Calculated properties

crystal; symmetry; case; theory; remark; result
LaAu4Zn2; I4/mmm; -; r²SCAN; -; "interband contribution to ε2 at 0.5 eV 59; interband contribution to ε2 at 0.75 eV 38; interband contribution to ε2 at 1 eV 26; interband contribution to ε2 at 1.25 eV 22; interband contribution to ε2 at 1.5 eV 25; interband contribution to ε2 at 2 eV 20"
Ti2MoPt; P4/mmm; -; MACE-MPA-0 (machine-learned potential); without LO-TO splitting; top zone-centre optical mode 273 cm⁻¹
C13H10N4Te5; C2; -; HSE06+D3; -; "shortest C nearest-neighbour distance 1.082 Å; largest C–ligand distance in the first coordination shell 1.418 Å"
rhombohedral LaAlO3; R-3c; V_O-V_Al associate; r²SCAN; "the host may rearrange around v_Al–v_O(+1); a level of v_Al–v_O may be missing"; (-/+) defect level above the top of the valence band 0.21 eV
K2CoF2Br2; C2/m; +2% biaxial strain in the (001) plane; r2SCAN+rVV10; doubtful: the cell isn't fully relaxed; "largest on-site spin moment 2.558 μB; strain energy per atom 3.199 meV per atom; mean in-plane normal stress in the tension-positive convention 0.813 GPa"
Ti3O; R-3c; -; mBEEF; -; formation energy -1.46 eV/atom
Ga2Al5Sb7; R3m; neutral V_Al defect (site 4 of 5), relative to the pure elements, supercell of 42 atoms; PBEsol; doubtful; defect formation energy 2.27 eV
ZrFe4P2; P42/mnm; -; r²SCAN; -; theoretical energy gap 0.00 eV
KPdPS4; P42/mnm; -; r2SCAN+rVV10; -; "ratio of bulk to shear moduli (K/G) 2.72; longitudinal elastic wave velocity (vl) 3.33 km/s; transverse wave speed cT 1.66 km/s; average speed of sound 1.86 km/s; T_Debye 184 K; theoretical minimum κL 0.41 W/(m·K)"
Zn2SiO4; I-42d; Ni_Zn defect, 1-in-8 replacement; r²SCAN; -; "unit cell dimension a 6.980 Å; lattice parameter c 6.503 Å; average of the 4 shortest interatomic distances from the doping site 1.958 Å; ΔV_atom/V_atom 0.019 %"
FrEuI3; Cmcm; -; r2SCAN+rVV10; -; "DOS effective mass md* of the conduction band 0.49 mₑ; effective density of states in the conduction band at 300 K 8.6e+18 per cm³; ΔE to next CB (same spin) 0.02 eV; spin splitting between the conduction band edges 0.42 eV; effective mass of holes 40 mₑ; hole DOS mass mdh 22 mₑ"
Na2Cu(C5O5)2·6H2O; P-1; -; r2SCAN+rVV10; -; "energy above the convex hull 167 meV per atom; atomisation energy per atom 4.79 eV/atom; density 2.07 g cm⁻³"
CuMn3Cr8S16; R3m; -; r²SCAN; -; V/N 18.1 A^3/atom
Ge7Si9; P1; -; HSE06+SOC; -; "intrinsic Seebeck coefficient along the direction of highest electrical conductivity at 600 K -8 μV/K; intrinsic Seebeck coefficient along the direction of highest electrical conductivity at 900 K 16 μV/K; intrinsic Seebeck coefficient along the second most conductive axis at 600 K -14 μV/K; intrinsic Seebeck coefficient along the second most conductive axis at 900 K 21 μV/K; Seebeck coefficient α without doping (third most conductive axis, T = 600 K) 38 μV/K; Seebeck coefficient α without doping (third most conductive axis, T = 900 K) 31 μV/K"
La5Ge3P; P63/mcm; -; r²SCAN; -; "interband contribution to ε2 at 0.5 eV 21; interband contribution to ε2 at 0.75 eV 25; interband contribution to ε2 at 1 eV 27; interband contribution to ε2 at 1.25 eV 21; interband contribution to ε2 at 1.5 eV 14; interband contribution to ε2 at 2 eV 15"
Na3SbSe3; P213; -; r2SCAN+rVV10; -; "1D u_rms(Na) at 298 K 0.164 Å; 1D u_rms(Sb) at 298 K 0.124 Å; 1D u_rms(Se) at 298 K 0.137 Å"
ScZrTi2N4; P2/m; -; r²SCAN; -; "number of electrons in occupied 3d states per Sc atom 1.6; occupied Sc 3d band center relative to the Fermi level -4.25 eV; number of electrons in occupied 4d states per Zr atom 2.4; occupied Zr 4d band center relative to the Fermi level -4.59 eV; number of electrons in occupied 3d states per Ti atom 2.4; occupied Ti 3d band center relative to the Fermi level -3.82 eV"
fcc Pt; -; -; PBEsol+SOC; -; "(1/ρ)(dρ/dT) at 300 K 0.35 % per K; 77 K resistivity 1.8 uOhm cm; electrical resistivity ρ at 300 K of a 8 nm wire oriented along the most favourable of the three axes 16 uOhm cm; 300 K current-weighted mean free path of conduction electrons 5.9 nm; Drude momentum relaxation time at 300 K 8.9 fs; electronic contribution to the thermal conductivity at 300 K (Wiedemann–Franz law) 76 W/(m·K)"
Cs2Cu2AuBr6; C2/m; -; r2SCAN+rVV10; -; "mean net atomic charge of Cs from Bader analysis 0.85 e; mean net atomic charge of Cu from Bader analysis 0.52 e; mean net atomic charge of Au from Bader analysis 0.39 e; mean net atomic charge of Br from Bader analysis -0.52 e"
Cu15Si4(100) deposited on LiO(10-12); -; -; r2SCAN+rVV10; -; "shortest film–substrate distance 1.63 Å; potential step due to the interface dipole 0.92 eV"
HgZnS2; Pmn21; V_Zn defect, under the most favorable growth conditions for the defect; r2SCAN with HSE06 band edges; -; "formation energy at the VBM for charge state +2 0.93 eV; formation energy at the VBM for charge state +1 1.38 eV; formation energy at the VBM for charge state 0 1.55 eV; formation energy at the VBM for charge state -1 2.66 eV; formation energy at the VBM for charge state -2 2.79 eV"
SrAu2S2; I41/amd; F_S defect; r2SCAN+rVV10 with HSE06 band edges; -; "zero-phonon line for electron capture in charge state +1 1.37 eV; relaxation energy for electron capture in charge state +1 0.82 eV; average phonon energy ⟨ħω⟩ for electron trapping at a defect of charge +1 21 meV; classical activation energy for non-radiative electron capture by a centre of charge +1 0.09 eV; emission peak energy for radiative electron capture in charge state +1 0.55 eV; 300 K emission peak width (FWHM) for capture of a CBM electron by the +1 charge state 0.50 eV"
C20H14F4N4O2; P-1; -; r2SCAN+rVV10; -; "number of electrons in occupied 2p states per N atom 3.6; normalized first moment of the occupied N 2p projected density of states about the VBM -3.94 eV; number of electrons in occupied 2p states per F atom 5.2; normalized first moment of the occupied F 2p projected density of states about the VBM -6.18 eV"
GaAlSb2; I-42d; -; PBEsol; doubtful; low-frequency dielectric constant 16.6
Pb2PdBr6; P21/c; absolute temperature 300 K; r2SCAN+rVV10; -; "frequency at 50% cumulative lattice thermal conductivity for 100 nm grains 20 cm⁻¹; frequency at 90% cumulative lattice thermal conductivity for 100 nm grains 65 cm⁻¹"
HfTeS4; P2/m; -; r2SCAN+rVV10 shifted to the HSE06 gap; -; "long-wavelength refractive index 3.36; high-frequency dielectric constant ε∞ 11.3; optical constant n at 589 nm 4.43; long-wavelength birefringence 0.911; birefringence value (Δn) at λ = 589 nm 2.108; optical absorption edge at 1 μm⁻¹ (direct transitions only) 1.70 eV"
Sc16O15; R-3m; -; r²SCAN; -; bulk modulus 181 GPa
2H-WSe2; P63/mmc; H_i-N_Se associate; HSE06; -; net spin moment at charge 0 0 μB
Tl2ScInF6; R-3; -; r²SCAN; -; "mean net atomic charge of Tl from Bader analysis 0.86 e; mean net atomic charge of Sc from Bader analysis 2.23 e; mean net atomic charge of In from Bader analysis 0.97 e; mean net atomic charge of F from Bader analysis -0.82 e"
Ag2NaInBr4; P2/m; -; HSE06; -; theoretical minimum direct band gap 2.928 eV
Li2MgTeSe4; Imma; -; r2SCAN shifted to the HSE06 gap; -; "theoretical excess of the optical onset over the energy gap 0.78 eV; optical absorption edge at 10 μm⁻¹ (direct transitions only) 1.88 eV; direct optical absorption coefficient α at λ = 589 nm 22 per μm; ideal solar conversion efficiency of a 0.5 micron thick PV cell without phonon-assisted absorption 11.1 %"
Pt9GaAl2; P4/mmm; -; r²SCAN; -; V/N 14.8 A^3/atom